Computed values

crystal & space group & method & remark & top optical phonon [cm-1] \\
\hline
Ca2LiO2Br & R-3m & DFT (PBEsol) & without LO-TO splitting & 794 \\
SrCaNCl & R3m & DFT (PBEsol) & without LO-TO splitting & 411 \\